| Formula | Symmetry | System | Functional | Remark | Result |
|---|---|---|---|---|---|
| PtPd2Mn2 | Immm | - | r2SCAN | - | largest local spin moment inside an integration sphere 4.08 μ_B |
| TiUBaO6 | P21/c | - | r2SCAN | - | E above hull 0.0 meV per atom; crystal binding energy relative to isolated atoms 6.66 eV/atom; density ρ 6.19 g/cc; formation energy per atom including spin-orbit coupling -3.430 eV/atom |
| Bi3AsTe6 | R3m | - | GW (G0W0 from r2SCAN) | - | calculated energy band gap 0.7 eV |
| Cu8Rb3Se6 | C2/m | - | r2SCAN | - | perceptual lightness L* 57; a* value -4; CIELAB b* (+ yellow, − blue) 3; CIELAB chroma C* 5 |
| RuK2ONCl5 | Pnma | - | r2SCAN | - | E above hull 0.0 meV per atom; crystal binding energy relative to isolated atoms 3.56 eV/atom; density ρ 2.68 g/cc |
| baddeleyite (ZrO2) | - | pair made of Zr-site Ga and Zr-site Ti | HSE06 | the host may rearrange around Ga_Zr–Ti_Zr(+1); the host may rearrange around Ga_Zr–Ti_Zr(+2); a level of Ga_Zr–Ti_Zr may be missing | (2+/+) charge transition level below the CBM 4.91 eV |
| Be4Se3S | Amm2 | - | r2SCAN | without LO-TO splitting | top zone-centre optical mode 579 cm-1 |
| ScW | P4/nmm | - | r2SCAN | - | ħω_p 3.57 eV; r.m.s. Fermi speed 3.77 ×10⁵ m/s; ρλ 15.7 ×10⁻¹⁶ Ω m²; min. plasma freq. 2.25 eV; ħω_p (max) 4.07 eV; ρλ product along the best axis 12.4 ×10⁻¹⁶ Ω m² |
| SnCdK2 | Cmcm | - | r2SCAN | - | shear elastic modulus 9.0 GPa; Young's modulus E 22.5 GPa; ν 0.25; density ρ 3.39 g/cc; K 15.2 GPa; universal anisotropic index 1.2 |
| GaY2La | P4/mmm | - | r2SCAN | - | elastic modulus c11 76.5 GPa; elastic modulus c12 22.3 GPa; elastic modulus c13 35.2 GPa; elastic modulus c33 63.3 GPa; elastic modulus c44 45.1 GPa; elastic modulus c66 30.2 GPa |
| LaBa7 | Fm-3m | - | r2SCAN | - | mean Bader basin volume V_Bader of Ba 56.3 Å³; mean Bader basin volume V_Bader of La 95.0 Å³ |
| PtPdH6 | R-3 | - | SevenNet-l3i5 (machine-learned potential) | - | lowest optical phonon frequency at Γ (imaginary shown as negative) -431.8 cm-1 |
| cubic diamond (C) | - | free carriers (electrons) | r2SCAN with spin–orbit coupling | - | maximum power factor divided by relaxation time at 300 K 23 ×10¹⁰ W/(m K² s); maximum power factor divided by relaxation time at 600 K 63 ×10¹⁰ W/(m K² s); maximum power factor divided by relaxation time at 900 K 110 ×10¹⁰ W/(m K² s) |
| Y3Zn4Al2 | C2/m | - | r2SCAN | - | density of electronic states at εF 0.60 per eV per atom |
| CdMgSe2 | R3m | Cd vacancy | r2SCAN+rVV10 with HSE06 band edges | - | ZPL energy for electron capture by the -1 charge state 0.81 eV; relaxation energy E_rel (electron capture, initial charge -1) 0.51 eV; avg. phonon energy (e⁻ capture at q = -1) 28 meV; Huang–Rhys factor (lower bound) for electron capture in the -1 charge state 18.0; classical barrier for electron capture by multiphonon emission at a center of charge -1 0.04 eV |
| Co2Na7RbO6 | C2/m | - | r2SCAN+U | - | B0 51 GPa |